r2SCAN+U predicts that Ba2CrTiO6 (I4/mmm) has a number of electrons in occupied 5p states per Ba atom of 5.9, an occupied Ba 5p band centre relative to the VBM of -10.15 eV, a number of electrons in occupied 3d states per Cr atom of 4.0, an occupied Cr 3d band centre relative to the VBM of -3.04 eV, a number of electrons in occupied 3d states per Ti atom of 2.0 and an occupied Ti 3d band centre relative to the VBM of -3.21 eV.

DFT-r2SCAN predicts that cubic SiO₂ (Ia3̄d) has a number of electrons in occupied 3p states per Si atom of 0.9, an occupied Si 3p band centre relative to the VBM of -4.45 eV, a number of electrons in occupied 2p states per O atom of 5.2 and an occupied O 2p band centre relative to the VBM of -2.57 eV.

DFT-r2SCAN predicts that orthorhombic La₂Mg₄FeRh intermetallic (Amm2) has a number of electrons in occupied 5d states per La atom of 2.8, an occupied La 5d band center relative to the Fermi level of -1.76 eV, a number of electrons in occupied 4f states per La atom of 0.2, an occupied La 4f band center relative to the Fermi level of -1.38 eV, a number of electrons in occupied 3d states per Fe atom of 6.8 and an occupied Fe 3d band center relative to the Fermi level of -2.41 eV.

DFT-r2SCAN gives monoclinic Cu₂GaAlSe₂S₂ (C2) a number of electrons in occupied 3d states per Cu atom of 9.8, an occupied Cu 3d band centre relative to the VBM of -1.69 eV, a number of electrons in occupied 4s states per Ga atom of 1.0, an occupied Ga 4s band centre relative to the VBM of -8.20 eV, a number of electrons in occupied 4p states per Ga atom of 1.7 and a number of electrons in occupied 3p states per Al atom of 1.6.

DFT-r2SCAN predicts that Ba3Ir2Ga (P21/c) has a number of electrons in occupied 4p states per Ga atom of 2.6 and an occupied Ga 4p band center relative to the Fermi level of -2.10 eV.

DFT-r2SCAN gives triclinic LiEu₄Ti₃O₁₂ (lithium europium titanium oxide) (P1̄) a number of electrons in occupied 2p states per O atom of 4.9 and an occupied O 2p band center relative to the Fermi level of -3.39 eV.

DFT-r2SCAN gives tetragonal YIn₂Sn intermetallic (P4/mmm) a number of electrons in occupied 5s states per Sn atom of 1.4, an occupied Sn 5s band center relative to the Fermi level of -7.22 eV, a number of electrons in occupied 5p states per Sn atom of 2.5 and an occupied Sn 5p band center relative to the Fermi level of -3.04 eV.

DFT-r2SCAN gives monoclinic HfTi₂NiPd₃As₄ (Pm) a number of electrons in occupied 5d states per Hf atom of 3.1, an occupied Hf 5d band center relative to the Fermi level of -3.25 eV, a number of electrons in occupied 3d states per Ti atom of 2.9, an occupied Ti 3d band center relative to the Fermi level of -2.34 eV, a number of electrons in occupied 3d states per Ni atom of 8.9 and an occupied Ni 3d band center relative to the Fermi level of -2.23 eV.

r2SCAN+rVV10 predicts that monoclinic Na₃LaNp₂Se₆ (sodium lanthanum neptunium selenide) (C2/m) has a number of electrons in occupied 4p states per Se atom of 4.7 and an occupied Se 4p band centre relative to the VBM of -2.85 eV.

DFT-r2SCAN gives monoclinic PdPtZn intermetallic (Cm) a number of electrons in occupied 4d states per Pd atom of 9.4, an occupied Pd 4d band center relative to the Fermi level of -2.78 eV, a number of electrons in occupied 5d states per Pt atom of 9.2, an occupied Pt 5d band center relative to the Fermi level of -3.01 eV, a number of electrons in occupied 3d states per Zn atom of 10 and an occupied Zn 3d band center relative to the Fermi level of -7.13 eV.

r2SCAN+U+rVV10 gives tetragonal Cs₂CuMnI₆ (cesium copper manganese iodide) (I4/mmm) a number of electrons in occupied 5p states per Cs atom of 6.0, an occupied Cs 5p band centre relative to the VBM of -7.63 eV, a number of electrons in occupied 3d states per Cu atom of 9.7, an occupied Cu 3d band centre relative to the VBM of -2.17 eV, a number of electrons in occupied 3d states per Mn atom of 5.3 and an occupied Mn 3d band centre relative to the VBM of -4.27 eV.

DFT-r2SCAN gives tetragonal Sc₄SnGe₂ (scandium tin germanide) (I4̄2d) a number of electrons in occupied 4s states per Ge atom of 1.5, an occupied Ge 4s band center relative to the Fermi level of -8.59 eV, a number of electrons in occupied 4p states per Ge atom of 3.4 and an occupied Ge 4p band center relative to the Fermi level of -2.38 eV.

DFT-r2SCAN gives ScNi4Ga8 (I4/mmm) a number of electrons in occupied 4p states per Ga atom of 2.3 and an occupied Ga 4p band center relative to the Fermi level of -4.56 eV.

DFT-r2SCAN gives monoclinic Ba₇CuAu₄ intermetallic (Cm) a number of electrons in occupied 5p states per Ba atom of 6.0, an occupied Ba 5p band center relative to the Fermi level of -14.43 eV, a number of electrons in occupied 3d states per Cu atom of 9.9, an occupied Cu 3d band center relative to the Fermi level of -2.92 eV, a number of electrons in occupied 5d states per Au atom of 9.9 and an occupied Au 5d band center relative to the Fermi level of -4.70 eV.

DFT-r2SCAN gives tetragonal HgCo(SCN)₄ (I4̄) a number of electrons in occupied 5d states per Hg atom of 10, an occupied Hg 5d band centre relative to the VBM of -6.30 eV, a number of electrons in occupied 3d states per Co atom of 7.2, an occupied Co 3d band centre relative to the VBM of -2.33 eV, a number of electrons in occupied 2p states per C atom of 2.1 and an occupied C 2p band centre relative to the VBM of -4.57 eV.

DFT-r2SCAN gives LaTeF (P63/mmc) a number of electrons in occupied 5d states per La atom of 1.5, an occupied La 5d band centre relative to the VBM of -3.45 eV, a number of electrons in occupied 4f states per La atom of 0.2, an occupied La 4f band centre relative to the VBM of -2.52 eV, a number of electrons in occupied 5s states per Te atom of 1.7 and an occupied Te 5s band centre relative to the VBM of -10.13 eV.